Computed values

When pyrite copper disulphide is calculated with r2SCAN, the net moment per formula unit is 0.00 μB. We ran r2SCAN on FeCo7 (Fm-3m) and found that its net moment per formula unit is 15.49 μB. We ran HSE06+D3 on Rb2(NO2)Br (Amm2) and found that its net moment per formula unit is 0.00 μB. We ran r2SCAN on Rh(Se2O5)(SeO4) (Cc) and found that its net moment per formula unit is 1.00 μB. We ran PBEsol on NaBiTe2O8 (C2) and found that its net moment per formula unit is 0.00 μB. We ran r2SCAN+rVV10 on Tl3SbO3 (P-3) and found that its net moment per formula unit is 0.00 μB. We ran r2SCAN+rVV10 on WS4 (Pmmm) and found that its net moment per formula unit is 0.00 μB. We ran PBE on MgSnF4 (P6_3mc) and found that its net moment per formula unit is 0.00 μB. When Cs2TeBrClF4 (P-1) is calculated with r2SCAN, the net moment per formula unit is 0.00 μB. When VFe4Pt5 (P4/mmm) is calculated with optB88-vdW (remark: other calculations of this phase find no net moment), the net moment per formula unit is 12.71 μB. We ran HSEsol on MgSn2CoO4 (Pm) and found that its net moment per formula unit is 0.00 μB. We ran LDA on CsCl-type MnPd (remark: not the ground state) and found that its net moment per formula unit is 4.29 μB. When CdMnSeTe (R3m) is calculated with PBEsol (remark: not the ground state), the net moment per formula unit is 5.0 μB. We ran r2SCAN+D4 on Au2Sb3 (P6_3/mmc) and found that its net moment per formula unit is 0.00 μB. We ran r2SCAN on LaMnFeSi2 (I-4m2) (remark: other calculations of this phase find no net moment) and found that its net moment per formula unit is 6.14 μB. We ran PBE+U on α-sodium manganese(III) oxide (C2/m) (remark: not the ground state) and found that its net moment per formula unit is 4.0 μB. We ran r2SCAN+rVV10 on Mg2HgTe3 (I-4m2) and found that its net moment per formula unit is 0.00 μB. We ran vdW-DF-cx on VPt2SSe5 (P3m1) (remark: another spin order may be lower) and found that its net moment per formula unit is 1.33 μB. When Ba2Si(BF4)2F6 (P1) is calculated with r2SCAN, the net moment per formula unit is 0.00 μB. When FeAg3 (Pm-3m) is calculated with r2SCAN (remark: not the ground state), the net moment per formula unit is 3.11 μB. When NbV3O8 (Cmmm) is calculated with optB88-vdW+U, the net moment per formula unit is 4.00 μB. We ran PBE on CuCoNiAl (F-43m) (remark: not the ground state) and found that its net moment per formula unit is 1.03 μB. When W2Mn3Si (P6_3/mmc) is calculated with r2SCAN, the net moment per formula unit is 0.00 μB. When MnZnPI (Cm) is calculated with PBEsol, the net moment per formula unit is 0.00 μB. When La2Te2S (Cmc2_1) is calculated with r2SCAN+rVV10, the net moment per formula unit is 0.00 μB. When NiZr2S4 (C2/m) is calculated with r2SCAN, the net moment per formula unit is 0.00 μB. We ran PBEsol on Zn2Cr3AlSe8 (R-3m) (remark: other calculations of this phase find no net moment) and found that its net moment per formula unit is 9.00 μB. We ran r2SCAN on Hf11TiO12N8 (Pmm2) and found that its net moment per formula unit is 0.00 μB. We ran PBEsol on Dy2FeRu3Si4 (C222) (remark: another spin order may be lower) and found that its net moment per formula unit is 9.92 μB. We ran r2SCAN on Hf2Pd2AlBi (I-42d) and found that its net moment per formula unit is 0.00 μB. We ran r2SCAN on MnWV4 (F-43m) (remark: another spin order may be lower) and found that its net moment per formula unit is 1.74 μB. We ran r2SCAN on RaSiSe3 (Pnma) and found that its net moment per formula unit is 0.00 μB.